Calculated properties

Nb$_{6}$GeSb (Pm$\bar{3}$, cubic) by HSE06 hybrid DFT (remark: doubtful: it includes the strain energy of another functional's geometry) => formation energy -0.40 eV/atom
CsScSe$_{2}$ (R$\bar{3}$m, rhombohedral) by HSE06 hybrid DFT => calculated E$_{gap}$ 2.16 eV